Task: estimate the PET-OMAD-S (machine-learned potential) result for BaCuO₂ [Cmcm, orthorhombic].
Answer: cell volume 259.5 Å³ and number of formula units Z 4

Task: estimate the r²SCAN result for Sr₂Co₂GaGe [P4mm, tetragonal] (remark: doubtful: it relaxed to a cell whose proportions differ from the given one's by over 8%).
Answer: volume of the conventional unit cell 144.9 Å³, number of formula units Z 1 and volume per atom 24.14 Å³

Q: What does r²SCAN give for CuAuZn₃ [P2₁/m, monoclinic]?
A: The cell volume V (Z = 2) is 144.8 Å³ and the volume per atom is 14.48 Å³.

Q: What does r2SCAN+rVV10 give for Ag₃ZnF₆ [P2₁/c, monoclinic]?
A: The volume of the conventional unit cell (Z = 2) is 265.2 Å³.

Q: What does r²SCAN give for ZrNbN [P4/nmm, tetragonal]?
A: The cell volume (6 atoms) is 86.76 Å³.

Task: estimate the GGA-PBEsol result for perovskite BaSnO₃.
Answer: cell volume (5 atoms) 70.57 Å³

Q: What does optB88-vdW give for BaS₂ [C2/c, monoclinic]?
A: The conventional cell volume (12 atoms) is 363.3 Å³.

Q: What does SevenNet-0 (machine-learned potential) give for LuTaO₄ [P4̄m2, tetragonal]?
A: The volume of the conventional unit cell (6 atoms) is 66.95 Å³ and the volume per atom is 11.16 Å³.

Task: estimate the PW91 result for IrPdGe [P4/nmm].
Answer: volume of the unit cell (Z = 2) 97.34 Å³

Task: estimate the r2SCAN+rVV10 result for CaLa₂S₄ [Pnma, orthorhombic].
Answer: volume of the unit cell 747.9 Å³, number of formula units Z 4 and volume per atom 26.71 Å³

Task: estimate the r2SCAN+rVV10 result for C10H9ClN2O [P-1].
Answer: volume of the unit cell 442.5 Å³ and number of formula units Z 2

Q: What does r2SCAN+rVV10 give for Rb₃SnSb₃ [Cm, monoclinic]?
A: The conventional cell volume (Z = 2) is 565.6 Å³.

Q: What does r2SCAN+rVV10 give for IrWSe5 [P-3]?
A: The cell volume V (Z = 8) is 1249 Å³.

Task: estimate the r²SCAN result for Ba₄AgIn₃ [P4/mmm, tetragonal].
Answer: unit cell volume (8 atoms) 301.4 Å³ and volume per atom 37.67 Å³

Q: What does PET-OMat-S (machine-learned potential) give for SrMgAl4 [P6/mmm]?
A: The unit cell volume (6 atoms) is 136.5 Å³.

Task: estimate the r²SCAN result for Sr₂Zr₂Sb₂OF₂ [I4/mmm, tetragonal].
Answer: volume of the unit cell (18 atoms) 387.8 Å³ and volume per atom 21.54 Å³

Task: estimate the r²SCAN result for CaCu2ZrO4 [Pbcm].
Answer: unit cell volume 460.8 Å³ and number of atoms in the cell 32

Task: estimate the r²SCAN result for BaPt₄Cd [F4̄3m, cubic].
Answer: cell volume V (24 atoms) 469.9 Å³ and volume per atom 19.58 Å³

Task: estimate the PET-OMat-S (machine-learned potential) result for TaSi₅C₆ [P3m1, trigonal].
Answer: unit cell volume 133.3 Å³, number of formula units Z 1 and volume per atom 11.11 Å³

Q: What does SevenNet-l3i5 (machine-learned potential) give for Hf₃C₂N [I4/mmm, tetragonal]?
A: The unit cell volume (12 atoms) is 147.8 Å³.

Q: What does r²SCAN give for CsPt₃Tl [Cmcm, orthorhombic]?
A: The volume of the conventional unit cell is 572.8 Å³ and the number of formula units Z is 4.

Q: What does r2SCANh give for Ca16La7ZnSb8O48 [P1]?
A: The unit cell volume is 1101 Å³ and the number of formula units Z is 1.

Q: What does r²SCAN give for KMgBi [P4/nmm, tetragonal]?
A: The conventional cell volume is 201.9 Å³ and the number of formula units Z is 2.

Q: What does r²SCAN give for ReFeNi₂ [Cmcm, orthorhombic]?
A: The unit cell volume is 186.7 Å³ and the number of atoms in the cell is 16.

Q: What does r²SCAN give for Ba₆AuIn [R3̄, rhombohedral]?
A: The unit cell volume (hexagonal axes, Z = 3) is 1390 Å³.

Task: estimate the GGA-PBEsol result for Pb5GeSe6 [P-62m].
Answer: conventional cell volume (Z = 1) 327.8 Å³ and volume per atom 27.32 Å³

Task: estimate the r²SCAN result for AcScTeO6 [P312].
Answer: unit cell volume 132.8 Å³ and number of formula units Z 1

Task: estimate the SG4 result for Hf₄CN₂ [I4/mmm, tetragonal].
Answer: volume of the unit cell (Z = 2) 185.5 Å³

Q: What does optB88-vdW give for cubic spinel Ge₃N₄?
A: The cell volume (Z = 8) is 583.5 Å³.

Q: What does EAM (force field) give for Ta₂TiCo₉ [P3̄m1, trigonal]?
A: The unit cell volume is 149.6 Å³ and the number of formula units Z is 1.

Q: What does DFT-LDA give for Pb2CdSSe2 [Imm2]?
A: The unit cell volume is 294.2 Å³ and the number of formula units Z is 2.

Q: What does r2SCAN+rVV10 give for W₅TaNi₂ [P4̄m2, tetragonal]?
A: The cell volume V is 117.9 Å³, the number of formula units Z is 1 and the volume per atom is 14.73 Å³.